Simulation summary

Formula  Space group  Case  Functional  Result
indium aluminum arsenide (InAl2As3)  Cc, monoclinic  -  r2SCAN+rVV10  m* of holes at 15° from the normal to (001) 0.38 m_e; m* of holes at 15° from the a-axis 0.55 m_e; effective mass of holes in the b direction 0.76 m_e
Ni-Cu-Pt compound NiCu2Pt  P4/mmm, tetragonal  at the lattice parameters of NiCu2In  LDA  electronic density of states near the Fermi level (within about 0.2 eV) 1.292 states/eV per atom; average Fermi velocity 2.654 10⁵ m/s; largest local spin magnetic moment μ_spin 0.000 Bohr magnetons
Ti2Pd2Cu3  C2/m  -  r²SCAN  K_0 167 GPa
Sm-Pd-Pb compound SmPdPb  P-62m, hexagonal  -  r²SCAN  K_0 90 GPa